r2SCAN meta-GGA predicts that Sc5Co2Te (space group I4/mcm) has a mean Co spin magnetic moment including the spin polarization it induces of 0.48 Bohr magnetons.
DFT (PBEsol) gives trigonal InO8ScW2 (space group P-3m1, #164) (at 8 GPa) (remark: without LO-TO splitting) an ω_max(Γ) of 1048 cm^-1.
r²SCAN + spin-orbit coupling predicts that free holes in trigonal Ge3SeTe2 (space group P3m1, #156) (remark: The undoped crystal's own electrons and holes change the coefficient by 10 μV/K or more up to 10¹⁸ per cm³ at 600 K and up to 10¹⁹ at 900 K, and the second set's often at heavier doping and lower temperature too. Those values, of which some even have their sign reversed, hang on the gap, and on giving electrons and holes the same relaxation time. r2SCAN usually makes a gap too narrow. HSE06 gives these bands a gap of 0.57 eV) has a thermopower S with 1e+18 carriers/cm³ at 300 K of 443 μV K⁻¹, a thermopower S with 1e+19 carriers/cm³ at 300 K of 251 μV K⁻¹, a thermopower S with 1e+20 carriers/cm³ at 300 K of 98 μV K⁻¹ and a thermopower S with 1e+21 carriers/cm³ at 300 K of 40 μV K⁻¹.
HSE06 hybrid DFT gives a cubic CrIr3(111) slab (space group Pm-3m, #221) (4.4 Å thick film) (remark: doubtful) a spin polarisation in the vicinity of the Fermi level of 33.10 %.
r²SCAN+U predicts that triclinic F6FeMg (space group P-1, #2) has an E_above_hull of 23 meV per atom and a density of 3.36 g/cm³.
r2SCAN meta-GGA predicts that a dilute solid solution of silicon in orthorhombic Fe2P12W (space group Pbcn, #60) (remark: it replaces Fe) has a solution energy referenced to the solute chemical potential at saturation of 0.33 eV and a solute misfit volume of 8.3 Å³ per solute atom.
r2SCAN meta-GGA gives hexagonal GeNbRh (space group P-6m2, #187) an Im ε_inter at ħω = 3 eV of 20 and an Im ε_inter at ħω = 5 eV of 19.
r²SCAN+rVV10 predicts that amorphous Si-Ge-Na-O (cation ratio Si:Ge:Na = 63:27:10) (remark: a learned potential made the glass) has a high-frequency dielectric constant ε∞ of 2.30 and an ε(0) of 4.92.
the Bethe-Salpeter equation (on r²SCAN's bands) gives tetragonal Ba3In2O6 (space group I4/mmm, #139) a BSE binding energy of the lowest singlet exciton of 0.319 eV, a ΔEST of 27.2 meV, an oscillator strength of the first bright exciton along its strongest polarization direction of 1.2 per nm³, a total oscillator strength of the first bright excitonic transition of 0.80 per nm³, an energy of the first non-dark singlet exciton relative to the lowest singlet of 0.000 meV and an energy spacing from the lowest singlet (S1) to the first bright excitonic state of 0.000 meV.
r2SCAN meta-GGA predicts that monoclinic CGeMn2SiY2 (space group Cm, #8) has an orbital-resolved DOS at EF for Y 4d (eV⁻¹ per Y atom) of 0.41, an orbital-resolved DOS at EF for Mn 3d (eV⁻¹ per Mn atom) of 0.70, an orbital-resolved DOS at EF for Ge 4s (eV⁻¹ per Ge atom) of 0.013, an orbital-resolved DOS at EF for Ge 4p (eV⁻¹ per Ge atom) of 0.28, an orbital-resolved DOS at EF for Si 3p (eV⁻¹ per Si atom) of 0.25 and an orbital-resolved DOS at EF for C 2p (eV⁻¹ per C atom) of 0.10.
r²SCAN+rVV10 predicts that SiO2(100) (I-42d)/RhF3(10-14) (R-3c) has a d_min (film–substrate) of 1.63 Å.
HSE03 gives a neutral Sn vacancy (VSn) (site 2 of 4) in trigonal ordered Sn0.25Ge0.6875Si0.0625 (space group P3m1, #156) (48-atom simulation cell) a density of states N(E) averaged over approximately EF ± 0.4 eV of 0.132 states/eV per atom.
r2SCAN meta-GGA predicts that CoRhAs6 (space group C2/m) has a second-order elastic constant C11 of 240 GPa, a second-order elastic constant C12 of 54.8 GPa, a second-order elastic constant C13 of 74.3 GPa, a second-order elastic constant C22 of 253 GPa, a second-order elastic constant C23 of 63.9 GPa and a second-order elastic constant C33 of 245 GPa.
HSE06 hybrid DFT predicts that monoclinic Ba5S6Sr (space group C2/m, #12) has an ε∞ of 4.29, an optical index n of 2.07, a refractive index anisotropy (Δn) of 0.001, a reflectance R (hν < Eg) of 0.122 and an αel of 47.5 Å³ per formula unit.
r2SCAN meta-GGA predicts that cubic GeNSc3 (space group Pm-3m, #221) has a magnetic moment of 0.0 Bohr magnetons per atom.
r2SCAN meta-GGA predicts that cubic AgF6Hf (space group Fm-3m, #225) has a band gap pressure coefficient of -19.9 meV/GPa, a calculated V(dE_g/dV) of 1.40 eV, a calculated dE_g^dir/d ln V of 1.13 eV, a relative change in magnetic moment per unit volumetric strain, (dM/M)/(dV/V) of 0.00 and a bulk modulus under hydrostatic loading of 70.7 GPa.